First-principles data

formula	symmetry	system	functional	remark	result
MgCdO2 (magnesium cadmium oxide)	#166	point defect Cd_i	hybrid DFT (HSE06)	further charges may be stable	transition level above valence band (+2/0) 2.65 eV; transition level below conduction band (+2/0) 0.28 eV
TaON	I41md	-	r2SCAN+SOC	-	undoped Seebeck coefficient (900 K) -275 μV/K
Ra3CrS5 (radium chromium sulfide)	#193	-	DFT (r2SCAN)	-	net magnetic moment 0.0 μB per atom
La2Cr3O12 (lanthanum chromium oxide)	#70	-	DFT (r2SCAN)	-	vibrational free energy (50 K) 73 meV/atom; vibrational free energy (100 K) 70 meV/atom; vibrational free energy (200 K) 57 meV/atom; vibrational free energy (298 K) 37 meV/atom; vibrational free energy (600 K) -59 meV/atom; vibrational free energy (1000 K) -239 meV/atom